crystal, symmetry, theory, remark, total spin moment [μB/formula unit]
tin iron germanide (SnFe3Ge2), "P6/mmm, No. 191", DFT-r2SCAN, other calculations of this phase find no net moment, 6.63